Simulation summary

formula, symmetry, theory, "cell volume (hexagonal axes, 12 atoms) [Å³]"
CdZnAsBr, R3m, PBEsol+D3(BJ), 323.1